Simulation summary

Q: What does optB88-vdW give for CsCaH2F in P4/mmm?
A: The volume of the unit cell is 94.87 Å³ and the number of atoms in the cell is 5.

Q: What does vdW-DF-cx give for the barium zinc oxide BaZn₂O₃ in Immm?
A: The volume of the unit cell is 160.4 Å³, the number of formula units Z is 2 and the volume per atom is 13.37 Å³.

Q: What does LAK give for hexagonal Sc₃In in P6₃/mmc?
A: The conventional cell volume (Z = 2) is 192.9 Å³ and the volume per atom is 24.11 Å³.

Q: What does r²SCAN give for ordered Cd₀.₂Zn₀.₈S in P3m1?
A: The volume of the unit cell is 413.4 Å³ and the number of atoms in the cell is 20.